Simulation summary

formula	symmetry	case	functional	remark	result
monoclinic Sr2Sb2O2Se3	C2/m	N_{Se} center, 4i Wyckoff site with reduced coordinates (0.37, 0, 0.3)	HSE06	By its imaginary polar vibration the perfect crystal would distort at 0 K, and these numbers are for the undistorted form	transition level above valence band (0/-1) 0.00 eV; transition level below conduction band (0/-1) 1.16 eV
a-Si33.33O66.67 (at.%)	-	Zn_{Si} center, average over sites	r2SCAN	the same calculation in HSE06 failed its lab check; a learned potential made the glass	transition level above valence band (0/-1) 2.06 eV; transition level above valence band (-1/-2) 3.19 eV
rhombohedral InF3 (indium trifluoride)	R-3c	Al_{In} center	r2SCAN with HSE06 band edges	-	transition level above valence band (+1/0) 2.00 eV; transition level below conduction band (+1/0) 4.46 eV
rutile tin(IV) oxide	-	nearest-neighbor Nb_{Sn}–Vac_{Sn} pair	HSE06	Nb_Sn–v_Sn(+1) can rearrange into a lower defect; the host may rearrange around Nb_Sn–v_Sn(+1); the host may rearrange around Nb_Sn–v_Sn(0); Nb_Sn–v_Sn can rearrange into a lower defect	transition level above valence band (+1/0) 1.32 eV; transition level below conduction band (+1/0) 1.52 eV
monoclinic Zr2SeS3	C2/m	S_{i} center	r2SCAN+rVV10 with HSE06 band edges	further charges may be stable	transition level above valence band (0/-2) 1.09 eV; transition level below conduction band (0/-2) 0.25 eV
SnHPO4	P21/c	H vacancy	r2SCAN+rVV10 with HSE06 band edges	further charges may be stable	transition level above valence band (0/-1) 1.16 eV; transition level below conduction band (0/-1) 3.29 eV
Ag2In2TeSe3	C2	Ag vacancy	r2SCAN+rVV10 with HSE06 band edges	-	transition level above valence band (0/-1) 0.05 eV; transition level below conduction band (0/-1) 0.88 eV
tetragonal BeCd3S4	I-42m	S_{Cd} center, site 2a: 0 0 0	DD-RSH-CAM	-	transition level above valence band (-1/-2) 2.44 eV; transition level below conduction band (-1/-2) 0.81 eV
monoclinic Ca5SrO6	C2/m	N_{O} center, 4i Wyckoff site with reduced coordinates (0.26, 0, 0.74)	HSE06	-	transition level above valence band (+1/0) 1.04 eV; transition level below conduction band (+1/0) 4.15 eV; transition level above valence band (0/-1) 2.56 eV; transition level below conduction band (0/-1) 2.63 eV
Ruddlesden-Popper distrontium titanate	I4/mmm	F_{O} center, 4e Wyckoff site, (x, y, z) = (0, 0, 0.16)	r2SCAN with HSE06 band edges	Its formation energy is below zero at every Fermi level, so either the crystal takes up this defect in bulk, or a competing phase that would limit it isn't listed	transition level above valence band (+1/0) 3.52 eV; transition level below conduction band (+1/0) 0.00 eV
beta-Ga2O3	C2/m	Ge on Ga's site next to S on O's site	PBE0	-	transition level above valence band (+3/+1) 1.52 eV
rhombohedral CaSrTeSe	R3m	Fe_{Ca} center	r2SCAN+rVV10 with HSE06 band edges	-	transition level above valence band (+1/0) 0.49 eV; transition level below conduction band (+1/0) 1.92 eV; transition level above valence band (0/-1) 1.74 eV; transition level below conduction band (0/-1) 0.67 eV
NaBS2O8	P2/c	B vacancy	HSE06	-	transition level above valence band (+1/0) 1.23 eV; transition level below conduction band (+1/0) 7.01 eV; transition level above valence band (0/-1) 2.62 eV; transition level below conduction band (0/-1) 5.63 eV; transition level above valence band (-1/-2) 3.04 eV; transition level below conduction band (-1/-2) 5.20 eV
monoclinic arsenic(III) selenide	-	P_{Se} center, 4e Wyckoff site, (x, y, z) = (0.13, 0.62, 0.6)	r2SCAN+rVV10 with HSE06 band edges	further charges may be stable	transition level above valence band (+1/-1) 0.84 eV; transition level below conduction band (+1/-1) 1.16 eV
orthorhombic UO2Cl2 (uranyl dichloride)	Pnma	H_{i} center	HSE06	-	transition level above valence band (+1/0) 1.44 eV; transition level below conduction band (+1/0) 1.99 eV
triclinic Ti2O9P2	P-1	Si_{Ti} center, 2i Wyckoff site with reduced coordinates (0.14, 0.38, 0.31)	r2SCAN with HSE06 band edges	-	transition level above valence band (+1/0) 1.20 eV; transition level below conduction band (+1/0) 3.60 eV
GaAs (gallium monoarsenide)	-	nearest-neighbor In_{Ga}–Vac_{As} pair	HSE06	-	transition level above valence band (+1/-1) 0.83 eV; transition level below conduction band (+1/-1) 0.51 eV; transition level above valence band (-1/-2) 1.30 eV; transition level below conduction band (-1/-2) 0.04 eV
o-hafnium dioxide	Pca2_1	K_{Hf} center	DD-RSH-CAM	further charges may be stable	transition level above valence band (+3/0) 1.24 eV; transition level below conduction band (+3/0) 5.95 eV; transition level above valence band (0/-1) 1.86 eV; transition level below conduction band (0/-1) 5.33 eV; transition level above valence band (-1/-3) 2.45 eV; transition level below conduction band (-1/-3) 4.74 eV
cubic scandium(III) oxide	Ia-3	Na_{i} center	HSE06	further charges may be stable	transition level above valence band (+1/0) 5.11 eV; transition level below conduction band (+1/0) 0.61 eV
monoclinic Ac3Si2S8I	C2/c	Si_{S} center, 8f site at (0.22, 0.43, 0.41)	HSE06	further charges may be stable	transition level above valence band (0/-1) 2.31 eV; transition level below conduction band (0/-1) 1.69 eV; transition level above valence band (-1/-2) 2.90 eV; transition level below conduction band (-1/-2) 1.11 eV
tetragonal GaInAg2Te4	I-4	N_{Te} center	DD-RSH-CAM	-	transition level above valence band (0/-1) 0.04 eV; transition level below conduction band (0/-1) 1.37 eV
Dy2ZnS4	Pnma	F on S's site, site 4c at 0.07 0.25 0.74	r2SCAN with HSE06 band edges	4f levels left out	transition level above valence band (+1/-1) 2.85 eV; transition level below conduction band (+1/-1) 0.47 eV
tetragonal Ga2MgGeN4	I-42m	Zn_{Ga} center	r2SCAN with HSE06 band edges	further charges may be stable	transition level above valence band (0/-1) 0.75 eV; transition level below conduction band (0/-1) 2.67 eV
tetragonal Zn2GeSiN4	I-4	Vac_{Zn} center, 2c site (0, 0.5, 0.25)	DD-RSH-CAM	-	transition level above valence band (-1/-2) 2.26 eV; transition level below conduction band (-1/-2) 2.32 eV